DFT (r2SCAN) predicts that the Sc-Zn compound Sc4Zn in I4/mmm (remark: metallic, and in good metals electrons carry most of the heat) has a Pugh's ratio B/G of 1.69, a longitudinal wave velocity of 5.60 km/s, a shear sound velocity of 3.22 km/s, an average sound velocity of 3.58 km/s, a Debye temperature θD of 376 K and a glass limit of κ_lat of 0.84 W/(m K).
r2SCAN+U predicts that the strontium vanadium oxide SrV3O7 in Pnma (300 K) has a median heat-carrier speed in the least thermally conductive direction of 1.7 km/s and a median lifetime of phonons carrying heat along the worst-conducting direction of 5.4 ps.
r2SCAN+rVV10 predicts that the potassium lanthanum protactinium sulfide K3La3PaS8 in R-3m has a net magnetic moment μ of 0.1 μ_B/atom.
DFT (r2SCAN) predicts that Hf2PdGe2 in C2/m has an ε2 at 3 eV excluding the intraband (Drude) term of 14 and an ε2 at 5 eV excluding the intraband (Drude) term of 11.